Calculated properties

r2SCAN+U gives CrSb3(PO4)6 (R3) an energy above the hull (EAH) of 0.0 meV per atom, a crystallographic density D_x of 3.71 g/cc and a heat of formation with spin-orbit effects included of -2.204 eV per atom.

r2SCAN+rVV10 predicts that C15H18ClNO2 (P-1) has an energy above the hull (EAH) of 168 meV per atom, a cohesive energy per atom of 4.79 eV per atom and a crystallographic density D_x of 1.42 g/cc.

r2SCAN+rVV10 predicts that C12H2AgBr2N4 (P-1) has an energy above the hull (EAH) of 478 meV per atom, a cohesive energy per atom of 5.49 eV per atom and a crystallographic density D_x of 2.80 g/cc.

r2SCAN predicts that In3Sb5O12 (I-43m) has an energy above the hull (EAH) of 6 meV per atom, a cohesive energy per atom of 4.27 eV per atom, a crystallographic density D_x of 6.42 g/cc and a heat of formation with spin-orbit effects included of -1.556 eV per atom.